When conduction electrons in CaC2-type barium carbide is calculated with HSE06 + spin-orbit coupling, the (PF/τ)_max (300 K) is 7.3 ×10¹⁰ W/(m K² s), the (PF/τ)_max (600 K) is 20 ×10¹⁰ W/(m K² s) and the (PF/τ)_max (900 K) is 37 ×10¹⁰ W/(m K² s). We ran HSE06 + spin-orbit coupling on conduction electrons in cadmium pyrovanadate (space group #12) and found that its (PF/τ)_max (300 K) is 12 ×10¹⁰ W/(m K² s), its (PF/τ)_max (600 K) is 28 ×10¹⁰ W/(m K² s) and its (PF/τ)_max (900 K) is 35 ×10¹⁰ W/(m K² s). When p-type transport in CsMo3Se3 (space group #176) is calculated with HSE06 + spin-orbit coupling, the (PF/τ)_max (600 K) is 1.0 ×10¹⁰ W/(m K² s) and the (PF/τ)_max (900 K) is 0.15 ×10¹⁰ W/(m K² s). We ran HSE06 + spin-orbit coupling on p-type transport in SrTi(PO4)2 (space group #15) and found that its (PF/τ)_max (300 K) is 19 ×10¹⁰ W/(m K² s), its (PF/τ)_max (600 K) is 29 ×10¹⁰ W/(m K² s) and its (PF/τ)_max (900 K) is 30 ×10¹⁰ W/(m K² s). When p-type transport in SBN50 (space group #123) is calculated with r2SCAN + spin-orbit coupling, the (PF/τ)_max (300 K) is 37 ×10¹⁰ W/(m K² s), the (PF/τ)_max (600 K) is 60 ×10¹⁰ W/(m K² s) and the (PF/τ)_max (900 K) is 67 ×10¹⁰ W/(m K² s). When p-type transport in tetragonal hafnia is calculated with HSE06 + spin-orbit coupling, the (PF/τ)_max (300 K) is 54 ×10¹⁰ W/(m K² s), the (PF/τ)_max (600 K) is 95 ×10¹⁰ W/(m K² s) and the (PF/τ)_max (900 K) is 120 ×10¹⁰ W/(m K² s). When conduction electrons in sodium germanate (space group #36) is calculated with r2SCAN + spin-orbit coupling, the (PF/τ)_max (300 K) is 2.7 ×10¹⁰ W/(m K² s), the (PF/τ)_max (600 K) is 7.6 ×10¹⁰ W/(m K² s) and the (PF/τ)_max (900 K) is 14 ×10¹⁰ W/(m K² s). When p-type transport in Lu2Zr2O7 (space group #12) is calculated with r2SCAN + spin-orbit coupling, the (PF/τ)_max (300 K) is 8.6 ×10¹⁰ W/(m K² s), the (PF/τ)_max (600 K) is 12 ×10¹⁰ W/(m K² s) and the (PF/τ)_max (900 K) is 12 ×10¹⁰ W/(m K² s).